r²SCAN gives Cs<sub>3</sub>KTe<sub>2</sub>O<sub>8</sub> in P-3m1 a gap slope with pressure of 52.6 meV/GPa, a theoretical gap slope with log volume of -1.20 eV, a theoretical least direct gap slope with log volume of -1.25 eV and a hydrostatic bulk modulus of 22.8 GPa.

r²SCAN predicts that LiHo3Ge2O8F2 in C2/c (remark: 4f levels left out) has a gap slope with pressure of 30.4 meV/GPa, a theoretical gap slope with log volume of -3.31 eV, a theoretical least direct gap slope with log volume of -3.31 eV and a hydrostatic bulk modulus of 109 GPa.

r2SCAN+U predicts that NiTa2Te2O10 in P-1 has a gap slope with pressure of -0.3 meV/GPa, a theoretical gap slope with log volume of 0.03 eV, a theoretical least direct gap slope with log volume of 0.10 eV, a log moment slope with log volume of 0.00 and a hydrostatic bulk modulus of 73.7 GPa.

r²SCAN gives tetragonal lanthanum oxyfluoride a gap slope with pressure of 13.8 meV/GPa, a theoretical gap slope with log volume of -1.58 eV, a theoretical least direct gap slope with log volume of -1.58 eV and a hydrostatic bulk modulus of 114 GPa.

r²SCAN predicts that lead squarate (PbC<sub>4</sub>O<sub>4</sub>) in I4<sub>1</sub>/amd has a gap slope with pressure of -95.8 meV/GPa, a theoretical gap slope with log volume of 4.95 eV, a theoretical least direct gap slope with log volume of 3.33 eV and a hydrostatic bulk modulus of 51.7 GPa.

r2SCAN+U gives CaV(BO<sub>3</sub>)<sub>2</sub> in P-1 a gap slope with pressure of -2.8 meV/GPa, a theoretical gap slope with log volume of 0.35 eV, a theoretical least direct gap slope with log volume of -0.13 eV, a log moment slope with log volume of 0.42 and a hydrostatic bulk modulus of 125 GPa.

r²SCAN predicts that NaZn<sub>4</sub>P<sub>3</sub> in R-3m has a gap slope with pressure of -20.1 meV/GPa, a theoretical gap slope with log volume of 1.08 eV, a theoretical least direct gap slope with log volume of -0.09 eV and a hydrostatic bulk modulus of 53.6 GPa.

r²SCAN predicts that zeolite SSZ-24 (silica) has a gap slope with pressure of 39.4 meV/GPa, a theoretical gap slope with log volume of -2.62 eV, a theoretical least direct gap slope with log volume of -2.62 eV and a hydrostatic bulk modulus of 66.4 GPa. In experiments on SiO2 (amorphous, fused quartz), the bulk modulus is 36.4 GPa (ultrasonic).

r²SCAN gives ZnBe<sub>3</sub>O<sub>4</sub> in I-42m a gap slope with pressure of 31.3 meV/GPa, a theoretical gap slope with log volume of -6.32 eV, a theoretical least direct gap slope with log volume of -6.32 eV and a hydrostatic bulk modulus of 202 GPa.

r2SCAN+U predicts that CsFeF<sub>3</sub> in C2/c has a gap slope with pressure of -11.7 meV/GPa, a theoretical gap slope with log volume of 0.67 eV, a theoretical least direct gap slope with log volume of 0.55 eV, a log moment slope with log volume of 0.04 and a hydrostatic bulk modulus of 57.0 GPa.

r2SCAN+U gives Fe<sub>3</sub>V<sub>2</sub>W(PO<sub>4</sub>)<sub>6</sub> in R3 a gap slope with pressure of -7.3 meV/GPa, a theoretical gap slope with log volume of 1.03 eV, a theoretical least direct gap slope with log volume of 0.93 eV, a log moment slope with log volume of 0.22 and a hydrostatic bulk modulus of 141 GPa.

r2SCAN+rVV10 gives C<sub>2</sub>H<sub>6</sub>O<sub>6</sub>Zn in P2<sub>1</sub>/c a gap slope with pressure of -5.1 meV/GPa, a theoretical gap slope with log volume of 0.16 eV and a hydrostatic bulk modulus of 30.8 GPa.